Mo6W in Fmmm, no. 69 was studied in r2SCAN+rVV10, where its unit-cell volume (28 atoms) equals 438.4 Å³.
Br4InRb2Tl in P2/m, no. 10 was studied in r2SCAN+SOC, where its unit-cell volume equals 313.5 Å³ and its number of formula units Z equals 1.
Within DFT (LDA), CdCN2 in R-3m is found to have a unit-cell volume (hexagonal axes) of 151.6 Å³ and a number of atoms in the cell of 12.
AlGa2Y in Pnma, no. 62 was studied in DFT-r2SCAN, where its unit-cell volume equals 627.5 Å³ and its number of atoms in the cell equals 32.